First-principles data

crystal	symmetry	method	result
NiPtGa	Pnma	DFT (r2SCAN)	ρλ product along the least favorable axis 29.7 ×10⁻¹⁶ Ω m²
Ca3Pd3TlPb2	Amm2	DFT (r2SCAN)	ρλ product along the least favorable axis 24.5 ×10⁻¹⁶ Ω m²
Y-124 (Y124)	-	DFT (r2SCAN)	ρλ product along the least favorable axis 703 ×10⁻¹⁶ Ω m²
Y5Ru2Ga	I4/mcm	DFT (r2SCAN)	ρλ product along the least favorable axis 26.8 ×10⁻¹⁶ Ω m²; transport spin polarisation -5 %
La4Zn2O	I4/mmm	DFT (r2SCAN)	ρλ product along the least favorable axis 35.7 ×10⁻¹⁶ Ω m²
LaSc2Au4Al	R-3m	DFT (r2SCAN)	ρλ product along the least favorable axis 35.3 ×10⁻¹⁶ Ω m²
Ba3Mg2Au4In2	P-3m1	DFT (r2SCAN)	ρλ product along the least favorable axis 29.1 ×10⁻¹⁶ Ω m²
LaCu4Ga8	I4/mmm	DFT (r2SCAN)	ρλ product along the least favorable axis 15.1 ×10⁻¹⁶ Ω m²
CuAuO2	R-3m	DFT (r2SCAN)	ρλ product along the least favorable axis 134 ×10⁻¹⁶ Ω m²
C14 MgIr2	-	DFT (r2SCAN)	ρλ product along the least favorable axis 11.5 ×10⁻¹⁶ Ω m²
Hf4Ir2In5	P2/m	DFT (r2SCAN)	ρλ product along the least favorable axis 53.1 ×10⁻¹⁶ Ω m²
CaFe4Sn6	Fmm2	DFT (r2SCAN)	ρλ product along the least favorable axis 80.0 ×10⁻¹⁶ Ω m²
Rh2VGe	I4/mmm	DFT (r2SCAN)	ρλ product along the least favorable axis 33.4 ×10⁻¹⁶ Ω m²; transport spin polarisation -14 %
La3AlGe	C2/m	DFT (r2SCAN)	ρλ product along the least favorable axis 78.5 ×10⁻¹⁶ Ω m²; transport spin polarisation 53 %
Bi2Cu2InO4S2	I4/mmm	r2SCAN+rVV10	ρλ product along the least favorable axis 966 ×10⁻¹⁶ Ω m²
Sr3Al4Si2	C2/m	DFT (r2SCAN)	ρλ product along the least favorable axis 44.7 ×10⁻¹⁶ Ω m²